Computed values

Compound; Space group; System; Functional; Remark; Result
WCrMn2Fe2Al2; P-4m2; -; r2SCAN+SOC; -; "local orbital moment on Cr for spin quantisation along the c axis -0.022 μ_B; local orbital moment on Fe for spin quantisation along the c axis 0.093 μ_B; orbital moment of Fe for a-axis magnetisation 0.074 μ_B"
Sc4Pt5Ag; P4/mmm; -; r2SCAN; -; "average Bader charge of Sc 1.68 e; average Bader charge of Pt -1.36 e; average Bader charge of Ag 0.07 e"
ScAlGe; Cmcm; -; WC; -; average volume per atom 17.7 Å³ per atom
ordered In₁.₅Al₂.₅P₃Bi; No. 160; -; PBEsol; without LO-TO splitting; maximum zone-center phonon frequency (no LO-TO splitting) 429 cm⁻¹
Ta₅N₆; No. 193; -; Eliashberg theory (on r2SCAN's linear response, with PBEsol's spin-orbit correction); -; "clean-limit coherence length (r2SCAN, with any SOC correction) 9 nm; λ × mean-squared phonon energy from r2SCAN (SOC correction included, if any) 1553 meV²; logarithmic moment ω_log of the Eliashberg spectral function at the r2SCAN level, after any spin-orbit correction 20.8 meV"
amorphous MgAl2O4; -; W on Al's site, mean over sites; HSE06; "this method failed its lab check; a learned potential made the glass"; "(0/-) charge transition level above the VBM 4.76 eV; (0/-) charge transition level below the CBM 0.42 eV"
ScCmO₄; No. 123; -; r2SCAN; -; "worst-axis resistivity scaling figure of merit ρ0 × λ 25.2 ×10⁻¹⁶ Ω m²; spin polarization of the current 100 %"
Pd₄AuZn₃; No. 123; -; r2SCAN; -; "plasma frequency ωp 6.24 eV; root-mean-square Fermi velocity 9.23 ×10⁵ m/s; λ × ρ0 12.6 ×10⁻¹⁶ Ω m²; plasma frequency along the direction where it is lowest 5.57 eV; maximum Drude plasma frequency 7.40 eV; ρ × λ (best axis) 8.77 ×10⁻¹⁶ Ω m²"
Ca₂Pd(PO₄)₂; No. 12; p-type transport; HSE06+SOC; The holes are so heavy that they may hop rather than move in bands, which the calculation assumes; "thermopower S with 1e+18 carriers/cm³ at 900 K 817 uV/K; thermopower S with 1e+19 carriers/cm³ at 900 K 619 uV/K; thermopower S with 1e+20 carriers/cm³ at 900 K 420 uV/K; thermopower S with 1e+21 carriers/cm³ at 900 K 218 uV/K"
CaSi(BO₃)₂; No. 148; substitutional Li on the Ca site (LiCa), at the chemical potential limit most favorable to the defect; r2SCAN with HSE06 band edges; further charges may be stable; formation energy ΔEf with the Fermi level at the center of the bandgap 0.00 eV
PdSe₂O₅; No. 15; O interstitial (Oᵢ), in equilibrium with the host's decomposition products; r2SCAN+rVV10 with HSE06 band edges; -; defect formation energy at the valence band maximum (q = -2) 5.79 eV
Mg₂P₂Se₆; No. 148; p-type transport; r2SCAN+SOC; -; "maximum power factor divided by relaxation time at 300 K 15 ×10¹⁰ W/(m K² s); maximum power factor divided by relaxation time at 600 K 24 ×10¹⁰ W/(m K² s); maximum power factor divided by relaxation time at 900 K 28 ×10¹⁰ W/(m K² s)"